LuMn6Se8 (space group No. 225) by DFT (PBEsol) (remark: not the ground state) => unit cell volume (Z = 4) 1682 Å³
InBN2 (space group No. 39) by r2SCAN+rVV10 => volume of the conventional unit cell (16 atoms) 179.4 Å³, volume per atom 11.22 Å³
Mn2Mo3O8 (space group P3m1) by DFT (r2SCAN) => unit cell volume (13 atoms) 149.4 Å³, volume per atom 11.49 Å³
AgZn2AlO4 (space group No. 121) by r2SCAN+rVV10 => unit cell volume 191.9 Å³, number of formula units Z 2